First-principles data

| Crystal | Space group | Theory | Remark | Result |
|---|---|---|---|---|
| AgHg$_2$BSe$_4$ | I$\bar{4}$, tetragonal | r²SCAN + SOC | The undoped crystal's own electrons and holes change the coefficient by 10 μV/K or more up to 10¹⁸ per cm³ at 300 K, up to 10¹⁹ at 600 K and up to 10²⁰ at 900 K, and the second set's often at heavier doping and lower temperature too. Those values, of which some even have their sign reversed, hang on the gap, and on giving electrons and holes the same relaxation time. r2SCAN usually makes a gap too narrow. HSE06 gives these bands a gap of 0.59 eV | undoped Seebeck coefficient with scattering by density of states (300 K) -124 μV/K; undoped Seebeck coefficient with scattering by density of states (600 K) -63 μV/K; undoped Seebeck coefficient with scattering by density of states (900 K) -44 μV/K |
| In2GeS4 | C2/m | HSE06 + SOC | - | undoped Seebeck coefficient with scattering by density of states (600 K) -570 μV/K; undoped Seebeck coefficient with scattering by density of states (900 K) -354 μV/K |
| BaLaCuTeS$_2$ | Cmcm, orthorhombic | r²SCAN + SOC | The undoped crystal's own electrons and holes change the coefficient by 10 μV/K or more up to 10¹⁸ per cm³ at 900 K, and the second set's often at heavier doping and lower temperature too. Those values hang on the gap, and on giving electrons and holes the same relaxation time. r2SCAN usually makes a gap too narrow. HSE06 gives these bands a gap of 1.60 eV | undoped Seebeck coefficient with scattering by density of states (600 K) -518 μV/K; undoped Seebeck coefficient with scattering by density of states (900 K) -404 μV/K |
| ordered In$_{0.2}$Ga$_{0.8}$Sb | R3m, rhombohedral | HSE06 + SOC | - | undoped Seebeck coefficient with scattering by density of states (300 K) -407 μV/K; undoped Seebeck coefficient with scattering by density of states (600 K) -207 μV/K; undoped Seebeck coefficient with scattering by density of states (900 K) -148 μV/K |
| Hg$_3$BeTe$_4$ | I$\bar{4}$2m, tetragonal | HSE06 + SOC | - | undoped Seebeck coefficient with scattering by density of states (300 K) -1003 μV/K; undoped Seebeck coefficient with scattering by density of states (600 K) -507 μV/K; undoped Seebeck coefficient with scattering by density of states (900 K) -335 μV/K |
| Sc3IrC4 | C2/m | r²SCAN + SOC | The undoped crystal's own electrons and holes change the coefficient by 10 μV/K or more up to 10²¹ per cm³ at 300 K, up to 10²¹ at 600 K and up to 10²¹ at 900 K, and the second set's often at heavier doping and lower temperature too. Those values hang on the overlap, and on giving electrons and holes the same relaxation time. r2SCAN can close a real gap | undoped Seebeck coefficient with scattering by density of states (300 K) 15 μV/K; undoped Seebeck coefficient with scattering by density of states (600 K) 13 μV/K; undoped Seebeck coefficient with scattering by density of states (900 K) 13 μV/K |
| MnAlSi | Pnma, orthorhombic | r²SCAN + SOC | The undoped crystal's own electrons and holes change the coefficient by 10 μV/K or more up to 10¹⁸ per cm³ at 600 K and up to 10¹⁹ at 900 K, and the second set's often at heavier doping and lower temperature too. Those values, of which some even have their sign reversed, hang on the gap, and on giving electrons and holes the same relaxation time | undoped Seebeck coefficient with scattering by density of states (600 K) 209 μV/K; undoped Seebeck coefficient with scattering by density of states (900 K) 112 μV/K |
| YRh$_3$Si$_2$ | P6/mmm, hexagonal | HSE06 + SOC | - | undoped Seebeck coefficient with scattering by density of states (300 K) 16 μV/K; undoped Seebeck coefficient with scattering by density of states (600 K) 7 μV/K; undoped Seebeck coefficient with scattering by density of states (900 K) -4 μV/K |
| SrNb$_2$O$_4$ | Pbcm, orthorhombic | r²SCAN + SOC | - | undoped Seebeck coefficient with scattering by density of states (900 K) 607 μV/K |
| ZrSeS | P3m1, trigonal | HSE06 + SOC | - | undoped Seebeck coefficient with scattering by density of states (600 K) 694 μV/K; undoped Seebeck coefficient with scattering by density of states (900 K) 424 μV/K |
| Ag$_2$GeTe$_3$ | Cc, monoclinic | HSE06 + SOC | - | undoped Seebeck coefficient with scattering by density of states (300 K) -474 μV/K; undoped Seebeck coefficient with scattering by density of states (600 K) -245 μV/K; undoped Seebeck coefficient with scattering by density of states (900 K) -170 μV/K |
| AuInO$_2$ | R$\bar{3}$m, rhombohedral | HSE06 + SOC | - | undoped Seebeck coefficient with scattering by density of states (600 K) -776 μV/K; undoped Seebeck coefficient with scattering by density of states (900 K) -520 μV/K |
| BaAsF | Cmcm, orthorhombic | HSE06 + SOC | - | undoped Seebeck coefficient with scattering by density of states (300 K) -8 μV/K; undoped Seebeck coefficient with scattering by density of states (600 K) -15 μV/K; undoped Seebeck coefficient with scattering by density of states (900 K) -20 μV/K |
| ordered GeTe$_{0.25}$Se$_{0.75}$ | Pmn2$_1$, orthorhombic | r²SCAN + SOC | The undoped crystal's own electrons and holes change the coefficient by 10 μV/K or more up to 10¹⁸ per cm³ at 600 K and up to 10¹⁹ at 900 K, and the second set's often at heavier doping and lower temperature too. Those values hang on the gap, and on giving electrons and holes the same relaxation time. r2SCAN usually makes a gap too narrow. HSE06 gives these bands a gap of 0.81 eV | undoped Seebeck coefficient with scattering by density of states (300 K) 522 μV/K; undoped Seebeck coefficient with scattering by density of states (600 K) 145 μV/K; undoped Seebeck coefficient with scattering by density of states (900 K) 59 μV/K |
| AgCuZnSnTe$_4$ | I$\bar{4}$, tetragonal | r²SCAN + SOC | The undoped crystal's own electrons and holes change the coefficient by 10 μV/K or more up to 10²⁰ per cm³ at 300 K, up to 10²⁰ at 600 K and up to 10²⁰ at 900 K, and the second set's often at heavier doping and lower temperature too. Those values, of which some even have their sign reversed, hang on the overlap, and on giving electrons and holes the same relaxation time. r2SCAN can close a real gap. HSE06 gives these bands a gap of 0.24 eV | undoped Seebeck coefficient with scattering by density of states (300 K) -51 μV/K; undoped Seebeck coefficient with scattering by density of states (600 K) -51 μV/K; undoped Seebeck coefficient with scattering by density of states (900 K) -41 μV/K |
| Bi$_2$Ge$_3$Te$_6$ | R$\bar{3}$m, rhombohedral | r²SCAN + SOC | The undoped crystal's own electrons and holes change the coefficient by 10 μV/K or more up to 10¹⁸ per cm³ at 300 K, up to 10²⁰ at 600 K and up to 10²⁰ at 900 K, and the second set's often at heavier doping and lower temperature too. Those values hang on the gap, and on giving electrons and holes the same relaxation time. r2SCAN usually makes a gap too narrow. HSE06 gives these bands a gap of 0.19 eV | undoped Seebeck coefficient with scattering by density of states (300 K) 51 μV/K |
| AuIrSe$_2$ | R$\bar{3}$m, rhombohedral | r²SCAN + SOC | The undoped crystal's own electrons and holes change the coefficient by 10 μV/K or more up to 10¹⁸ per cm³ at 600 K and up to 10¹⁹ at 900 K, and the second set's often at heavier doping and lower temperature too. Those values, of which some even have their sign reversed, hang on the gap, and on giving electrons and holes the same relaxation time. r2SCAN usually makes a gap too narrow. HSE06 gives these bands a gap of 1.40 eV | undoped Seebeck coefficient with scattering by density of states (600 K) -591 μV/K; undoped Seebeck coefficient with scattering by density of states (900 K) -399 μV/K |
| sylvanite AgAuTe$_4$ | - | r²SCAN + SOC | The undoped crystal's own electrons and holes change the coefficient by 10 μV/K or more up to 10²⁰ per cm³ at 300 K, up to 10²⁰ at 600 K and up to 10²⁰ at 900 K, and the second set's often at heavier doping and lower temperature too. Those values, of which some even have their sign reversed, hang on the overlap, and on giving electrons and holes the same relaxation time. r2SCAN can close a real gap. HSE06 gives these bands a gap of 0.05 eV | undoped Seebeck coefficient with scattering by density of states (300 K) -28 μV/K; undoped Seebeck coefficient with scattering by density of states (600 K) -27 μV/K; undoped Seebeck coefficient with scattering by density of states (900 K) -18 μV/K |
| SbTeSe | C2/m, monoclinic | r²SCAN + SOC | The undoped crystal's own electrons and holes change the coefficient by 10 μV/K or more up to 10¹⁹ per cm³ at 300 K, up to 10²⁰ at 600 K and up to 10²⁰ at 900 K, and the second set's often at heavier doping and lower temperature too. Those values, of which some even have their sign reversed, hang on the overlap, and on giving electrons and holes the same relaxation time. r2SCAN can close a real gap. HSE06 gives these bands a gap of 0.21 eV | undoped Seebeck coefficient with scattering by density of states (300 K) -64 μV/K; undoped Seebeck coefficient with scattering by density of states (600 K) -68 μV/K; undoped Seebeck coefficient with scattering by density of states (900 K) -57 μV/K |
| SrWN3 | P1 | r²SCAN + SOC | The undoped crystal's own electrons and holes change the coefficient by 10 μV/K or more up to 10¹⁸ per cm³ at 900 K, and the second set's often at heavier doping and lower temperature too. Those values hang on the gap, and on giving electrons and holes the same relaxation time. r2SCAN usually makes a gap too narrow. HSE06 gives these bands a gap of 1.92 eV | undoped Seebeck coefficient with scattering by density of states (600 K) -803 μV/K; undoped Seebeck coefficient with scattering by density of states (900 K) -632 μV/K |
| ScSbSe3 | P21/m | r²SCAN + SOC | The undoped crystal's own electrons and holes change the coefficient by 10 μV/K or more up to 10¹⁸ per cm³ at 900 K, and the second set's often at heavier doping and lower temperature too. Those values hang on the gap, and on giving electrons and holes the same relaxation time. r2SCAN usually makes a gap too narrow. HSE06 gives these bands a gap of 1.08 eV | undoped Seebeck coefficient with scattering by density of states (600 K) 433 μV/K; undoped Seebeck coefficient with scattering by density of states (900 K) 298 μV/K |
| LuBiO2 | R-3m | r²SCAN + SOC | The undoped crystal's own electrons and holes change the coefficient by 10 μV/K or more up to 10²¹ per cm³ at 300 K, up to 10²¹ at 600 K and up to 10²¹ at 900 K, and the second set's often at heavier doping and lower temperature too. Those values, of which some even have their sign reversed, hang on the overlap, and on giving electrons and holes the same relaxation time. r2SCAN can close a real gap. HSE06 gives these bands no gap | undoped Seebeck coefficient with scattering by density of states (300 K) 4 μV/K; undoped Seebeck coefficient with scattering by density of states (600 K) 7 μV/K; undoped Seebeck coefficient with scattering by density of states (900 K) 10 μV/K |
| Ba$_2$Bi$_2$O$_5$ | P4/mmm, tetragonal | HSE06 + SOC | - | undoped Seebeck coefficient with scattering by density of states (300 K) -15 μV/K; undoped Seebeck coefficient with scattering by density of states (600 K) -2 μV/K; undoped Seebeck coefficient with scattering by density of states (900 K) 9 μV/K |
| BiTeSe | C2/m | r²SCAN + SOC | The undoped crystal's own electrons and holes change the coefficient by 10 μV/K or more up to 10¹⁹ per cm³ at 300 K, up to 10²⁰ at 600 K and up to 10²⁰ at 900 K, and the second set's often at heavier doping and lower temperature too. Those values, of which some even have their sign reversed, hang on the gap, and on giving electrons and holes the same relaxation time. r2SCAN usually makes a gap too narrow. HSE06 gives these bands a gap of 0.04 eV | undoped Seebeck coefficient with scattering by density of states (300 K) -6 μV/K; undoped Seebeck coefficient with scattering by density of states (600 K) -51 μV/K; undoped Seebeck coefficient with scattering by density of states (900 K) -75 μV/K |
| dibismuth tritelluride (Bi$_2$Te$_3$) | P$\bar{3}$m1, trigonal | r²SCAN + SOC | The undoped crystal's own electrons and holes change the coefficient by 10 μV/K or more up to 10¹⁹ per cm³ at 300 K, up to 10²⁰ at 600 K and up to 10²⁰ at 900 K, and the second set's often at heavier doping and lower temperature too. Those values, of which some even have their sign reversed, hang on the gap, and on giving electrons and holes the same relaxation time. r2SCAN usually makes a gap too narrow. HSE06 gives these bands a gap of 0.11 eV | undoped Seebeck coefficient with scattering by density of states (300 K) -196 μV/K; undoped Seebeck coefficient with scattering by density of states (600 K) -136 μV/K; undoped Seebeck coefficient with scattering by density of states (900 K) -110 μV/K |
| Cu(C4H4N2)(SCN) | P21 | r²SCAN + SOC | - | undoped Seebeck coefficient with scattering by density of states (900 K) 874 μV/K |
| ZnO | F-43m | r²SCAN + SOC | The undoped crystal's own electrons and holes change the coefficient by 10 μV/K or more up to 10¹⁸ per cm³ at 900 K, and the second set's often at heavier doping and lower temperature too. Those values hang on the gap, and on giving electrons and holes the same relaxation time. r2SCAN usually makes a gap too narrow. HSE06 gives these bands a gap of 2.39 eV | undoped Seebeck coefficient with scattering by density of states (600 K) -895 μV/K; undoped Seebeck coefficient with scattering by density of states (900 K) -582 μV/K |
| lanthanum tungsten nitride (LaWN$_3$) | R3c, rhombohedral | r²SCAN + SOC | The undoped crystal's own electrons and holes change the coefficient by 10 μV/K or more up to 10¹⁸ per cm³ at 900 K, and the second set's often at heavier doping and lower temperature too. Those values hang on the gap, and on giving electrons and holes the same relaxation time. r2SCAN usually makes a gap too narrow. HSE06 gives these bands a gap of 1.91 eV | undoped Seebeck coefficient with scattering by density of states (900 K) -323 μV/K |
| Ga2TeSe2 | Cc | r²SCAN + SOC | - | undoped Seebeck coefficient with scattering by density of states (900 K) -631 μV/K |
| Sr$_2$ZnAsP | Cmc2$_1$, orthorhombic | HSE06 + SOC | - | undoped Seebeck coefficient with scattering by density of states (900 K) -558 μV/K |
| MgOs3B4 | Cmcm | HSE06 + SOC | - | undoped Seebeck coefficient with scattering by density of states (300 K) -6 μV/K; undoped Seebeck coefficient with scattering by density of states (600 K) -9 μV/K; undoped Seebeck coefficient with scattering by density of states (900 K) -10 μV/K |
| BaAgP | P6$_3$/mmc, hexagonal | r²SCAN + SOC | The undoped crystal's own electrons and holes change the coefficient by 10 μV/K or more up to 10¹⁸ per cm³ at 600 K and up to 10¹⁹ at 900 K, and the second set's often at heavier doping and lower temperature too. Those values hang on the gap, and on giving electrons and holes the same relaxation time. r2SCAN usually makes a gap too narrow. HSE06 gives these bands a gap of 0.74 eV | undoped Seebeck coefficient with scattering by density of states (300 K) 599 μV/K; undoped Seebeck coefficient with scattering by density of states (600 K) 341 μV/K; undoped Seebeck coefficient with scattering by density of states (900 K) 250 μV/K |